1. MgCa<sub>3</sub>Ge<sub>8</sub>O<sub>20</sub> (Pm): PBEsol volume of the conventional unit cell 343.1 Å³, number of formula units Z 1, volume per atom 10.72 Å³
2. Zr3PbN (Cmcm): r2SCAN volume of the conventional unit cell 378.2 Å³, number of atoms in the cell 20
3. Mn<sub>3</sub>S<sub>2</sub>Te (P6<sub>3</sub>mc): SevenNet-l3i5 (machine-learned potential) volume of the conventional unit cell 297.6 Å³, number of atoms in the cell 12
4. Ti<sub>2</sub>HgN<sub>2</sub> (titanium mercury nitride) (P4mm): r2SCAN volume of the conventional unit cell (5 atoms) 82.52 Å³, volume per atom 16.50 Å³
5. HFeSe<sub>2</sub> (Cmcm): PBEsol volume of the conventional unit cell (Z = 4) 255.1 Å³
6. Ag-Sc-Bi compound Ag<sub>3</sub>ScBi<sub>2</sub> (C2/m): PET-MAD-S 1.6 (machine-learned potential) volume of the conventional unit cell (12 atoms) 270.6 Å³
7. BaNa<sub>2</sub>Si<sub>2</sub>O<sub>6</sub> (P2<sub>1</sub>): r2SCAN volume of the conventional unit cell 309.3 Å³, number of formula units Z 2
8. InAl<sub>5</sub>As<sub>3</sub>Bi<sub>3</sub> (P3m1): PET-OMAD-S (machine-learned potential) volume of the conventional unit cell 337.0 Å³, number of formula units Z 1, volume per atom 28.09 Å³
9. TiW<sub>2</sub>C<sub>3</sub> (titanium tungsten carbide) (P6<sub>3</sub>/mmc): r2SCAN volume of the conventional unit cell 122.3 Å³, number of formula units Z 2, volume per atom 10.19 Å³
10. BaGa2ZrO6 (P4/mmm): r2SCAN volume of the conventional unit cell 113.0 Å³, number of formula units Z 1, volume per atom 11.30 Å³
11. Ba<sub>2</sub>Mn<sub>3</sub>FeGe<sub>4</sub> (barium manganese iron germanide) (P4<sub>2</sub>/nnm): r2SCAN volume of the conventional unit cell 440.2 Å³, number of formula units Z 2
12. A15 triniobium aluminide: SCAN volume of the conventional unit cell 138.5 Å³, number of atoms in the cell 8
13. SnGe<sub>7</sub> (tin germanide) (P-4m2): r2SCAN volume of the conventional unit cell 194.2 Å³, number of atoms in the cell 8
14. HfZrS<sub>4</sub> (hafnium zirconium sulfide) (C2/c): MACE-MPA-0+D3(BJ) (machine-learned potential) volume of the conventional unit cell 523.0 Å³, number of formula units Z 4
15. BaV<sub>6</sub>O<sub>16</sub> (barium vanadium oxide) (P-1): r²SCAN+U volume of the conventional unit cell 1030 Å³, number of atoms in the cell 69
16. Y-Mg-Pt compound YMgPt (P-62m): r2SCAN volume of the conventional unit cell (9 atoms) 191.1 Å³